AsFeTe (space group P21/c, no. 14) | N12 | highest zone-centre vibration of the computed cell 345.3 cm⁻¹
Cs2Cu2Cl2IBr (space group Amm2) | DFT (r2SCAN) | highest zone-centre vibration of the computed cell 241.9 cm⁻¹ | energy of mixing from CsCuClBr and CsCuClI in the Cmcm structure 5.233 meV/atom